{"compound": "BiNiIO6", "space_group": "P-31c", "method": "DFT-r2SCAN", "unit cell volume (18 atoms) [Å³]": 231.7}
{"compound": "CaPbTe2", "space_group": "P4/mmm", "method": "DFT-PBEsol", "unit cell volume (Z = 1) [Å³]": 129.7}
{"compound": "Rh", "space_group": "Fm-3m", "method": "PBEsol, at 300 K with vibrations, on the crystal relaxed again in that", "unit-cell volume [Å³]": 54.44, "number of atoms in the cell": 4}
{"compound": "Ag2PdBr6", "space_group": "P-31m", "method": "r2SCAN+rVV10", "conventional cell volume (Z = 1) [Å³]": 226.7, "volume per atom [Å³]": 25.19}
{"compound": "Sc3Te2Se", "space_group": "P-3m1", "method": "DFT-PBEsol", "unit cell volume [Å³]": 136.8, "number of atoms in the cell": 6}
{"compound": "α-SnO", "method": "DFT-r2SCAN", "volume of the conventional unit cell (Z = 2) [Å³]": 71.60}
{"compound": "TiIr2Al", "space_group": "Fm-3m", "method": "DFT-HSE06", "cell volume (Z = 4) [Å³]": 226.6, "volume per atom [Å³]": 14.16}
{"compound": "MgAl2N2F2", "space_group": "F-43m", "method": "SevenNet-0 (machine-learned potential)", "volume of the unit cell (Z = 8) [Å³]": 644.3}